## Nb2MoCo [P4/mmm], +3.6% uniaxial strain along [001], other dimensions held
TASK results
average DOS within approximately ±0.2 eV of the Fermi level: 0.617 states/eV per atom
mean Fermi speed: 4.035 10⁵ m/s
near-EF spin polarization: 44.72 %
largest atomic spin magnetic moment: 1.733 Bohr magnetons

## BaPtAsO6 [P312, trigonal]
r2SCAN meta-GGA results
μ_Pt: 0.29 Bohr magnetons

## Al5O3N3 [Pmm2, orthorhombic], at T = 600 K
r2SCAN meta-GGA results
frequency at 50% cumulative lattice thermal conductivity for 100 nm grains: 201 cm^-1
frequency at 90% cumulative lattice thermal conductivity for 100 nm grains: 444 cm^-1

## HfS3 [P21/m], neutral S vacancy, site 2e at 0.03 0.25 0.83, S-rich
r2SCAN+rVV10 results
E_f (unrelaxed): 1.29 eV
net moment change: 0.0 Bohr magnetons

## PdIrF6 [R-3, rhombohedral]
HSE06 hybrid DFT results
computed band-gap energy: 1.96 eV

## La2RhIrP2O2 [P-4m2]
r2SCAN meta-GGA results
computed band gap in the presence of spin-orbit coupling: 0.00 eV

## LaTi4N6 [Cmcm, orthorhombic]
r2SCAN+DMFT at 600 K with no U on the anions, paramagnetic, from the conductivity under 0.5 eV results
plasma energy ħω_p from σ1(ω) below 0.5 eV in dynamical mean-field theory: 2.64 eV

## SrMgPdSi2 [F222]
HSE06 hybrid DFT results
average DOS within approximately ±0.4 eV of the Fermi level: 0.274 states/eV per atom

## ordered InTe0.75Se0.25 [Pmn2_1, orthorhombic]
r2SCAN+rVV10 results
volume: 36.6 Å3/atom

## CrI3 [R-3]
r2SCAN+U+rVV10 results
root-mean-square displacement of Cr along one axis at 298 K: 0.113 Å
root-mean-square displacement of I along one axis at 298 K: 0.129 Å

## LaNi2Al3 [Cmcm, orthorhombic]
r2SCAN meta-GGA results
La 5d projected DOS at the Fermi level (states/eV per La atom): 0.71
La 4f projected DOS at the Fermi level (states/eV per La atom): 0.074
Ni 3d projected DOS at the Fermi level (states/eV per Ni atom): 0.44
Al 3p projected DOS at the Fermi level (states/eV per Al atom): 0.22

## Fe3O4 [Cmcm, orthorhombic]
spin-polarised G₀W₀@HSE06 (with PBEsol+U's spin-orbit coupling added) results
conduction-band-edge exchange splitting ΔEex (G₀W₀/HSE06 + SOC): 0.00 eV
HSE06+G0W0 band gap with spin-orbit coupling: 1.33 eV
energy of the lowest unoccupied d state above the CBM (G0W0 on HSE06, with SOC): 0.00 eV

## ZnGeP2(100)/ZnSiAs2(100) heterointerface, fit 3
HSE06 hybrid DFT results
remark: not checked against measurements
valence-band offset (ZnGeP2 minus ZnSiAs2): -0.24 eV
conduction-band offset (ZnGeP2 minus ZnSiAs2): -0.07 eV

## Ni2RhTe2 [P2_1/m, monoclinic]
r2SCAN meta-GGA results
Fermi-level DOS including spin-orbit effects: 0.59 per eV per atom

## HfAu3 [I4/mmm]
DFT (PBEsol) results
volume: 17.6 Å3/atom

## Rh4Co5 [I4/mmm, tetragonal]
SOGGA results
net magnetic moment μ: 1.02 μ_B/atom